Computed values

AsP (P2/m, No. 10) by r²SCAN+rVV10 -> energy of formation 0.0 eV/atom
CdHgSeTe (Pm) by LDA -> energy of formation -0.3 eV/atom
Ba4N3F (Pm-3m) by SevenNet-0 (machine-learned potential) -> energy of formation -0.9 eV/atom
Cs2KRbTe2Se4 (Cm, No. 8) by PET-OMAD-S (machine-learned potential) -> energy of formation -0.8 eV/atom
FrCoO2 (Cmcm, No. 63) by r²SCAN+U -> energy of formation -1.3 eV/atom
SrY2Cl8 (P4/mmm, No. 123) by LDA (remark: doubtful: it includes the strain energy of another functional's geometry) -> energy of formation -2.5 eV/atom
PdAg3 (I4/mmm, No. 139) by r²SCAN -> energy of formation -0.1 eV/atom
MgPdGa2 (Cmcm, No. 63) by r²SCAN -> energy of formation -0.5 eV/atom
CaTiPb2O6 (F-43m, No. 216) by r²SCAN -> energy of formation -2.1 eV/atom
β-HfB2O5 by GGA-PBE -> energy of formation -2.8 eV/atom
MnNi6Be3Si2 (P4/nmm) by revTPSS -> energy of formation -0.5 eV/atom
Hg3Ni3PdO8 (C2/m, No. 12) by r²SCAN+U -> energy of formation -0.8 eV/atom